First-principles data

crystal & symmetry & system & theory & result \\
\hline
tetragonal AsLaTi & P4/nmm & - & r2SCAN & imaginary dielectric function ε$_{2}$ (interband only) at 0.5 eV 37; imaginary dielectric function ε$_{2}$ (interband only) at 0.75 eV 33; imaginary dielectric function ε$_{2}$ (interband only) at 1 eV 31; imaginary dielectric function ε$_{2}$ (interband only) at 1.25 eV 26; imaginary dielectric function ε$_{2}$ (interband only) at 1.5 eV 21; imaginary dielectric function ε$_{2}$ (interband only) at 2 eV 13 \\
MgZr3N4 & I4/mmm & - & MACE-MPA-0 (machine-learned potential) & bulk modulus B 209 GPa \\
tetragonal Ag$_{2}$AlInSe$_{4}$ & I-4 & - & HSE06 with spin–orbit coupling & intrinsic conductivity normalised by the relaxation time τ at 900 K 0.00037 ×10¹⁸ per Ω m s \\
monoclinic GeInNi & C2/m & - & r2SCAN & net spin moment 0.00 μB/atom \\
MgCu4Sn-type MgNi$_{4}$Y & - & (311) facet, terminated by a half layer of Ni, with Y beneath and, on the other side, terminated by a half layer of Ni, with Mg beneath & r2SCAN & mean E$_{surf}$ 1.82 J/m2; half the trace of the mean surface stress tensor (tensile positive) 1.7 N/m \\
F-43m BeTe(110) on I4/mmm Ca4Sb2O(001) & - & - & r²SCAN+rVV10 & interfacial work of separation 0.252 J/m2; minimum distance across the interface d$_{min}$ 3.45 Å; interface dipole potential -0.150 eV \\
OsAl2 & I4/mmm & - & HSE06 & optical dielectric constant 14.0; index of refraction 3.74; optical birefringence 0.147; reflectivity below the band gap 0.334; high-frequency polarizability α$_{∞}$ 8.03 Å³ per formula unit \\
tetragonal Mn$_{4}$RhV$_{5}$ & P4/mmm & - & r2SCAN & EFG V$_{zz}$ (Rh) -1.63 ×10²¹ V/m²; Rh quadrupolar asymmetry parameter η$_{Q}$ 0.00 \\
zinc-blende BePo & F-43m & - & r²SCAN, averaged at 300 K, over all directions & mean hole effective mass m$_{h}$* 0.37 m_0 \\
Pd3Se & Cmcm & - & PET-MAD-S 1.6 (machine-learned potential) & V/N 16.5 Å3/atom \\
tetragonal BH$_{2}$N & P4$_{3}$2$_{1}$2 & at 1.5 GPa & rVV10 & hole effective mass (harmonic mean over directions) 5.653 m_0 \\
trigonal GaNiO$_{6}$Te & P-31c & - & HSE06 & calculated E$_{gap}$ 0.98 eV \\
monoclinic Ba$_{2}$FeO$_{5}$Y & P2$_{1}$/c & at 300 K & r²SCAN+U & phonon thermal conductivity 2.0 W/(m K); κ$_{L}$ (isotopically pure) 2.0 W/(m K); phonon thermal conductivity κ$_{ph}$ in grains of size 100 nm 1.5 W/(m K); lattice heat diffusivity 0.94 mm²/s; volumetric specific heat at constant volume 2.09 MJ/(m³ K); anharmonic phonon linewidth as a percentage of phonon frequency (weighted by heat capacity) 3.7 \\
cubic Fe$_{4}$HfMn & F-43m & - & r2SCAN & V/N 13.4 Å3/atom \\
monoclinic Fe$_{4}$In$_{2}$Ni & C2/m & - & PBEsol & V/N 13.4 Å3/atom \\
tetragonal C$_{9}$H$_{8}$N$_{2}$S & P4$_{3}$ & - & r²SCAN+rVV10 & formation enthalpy -0.01 eV per atom \\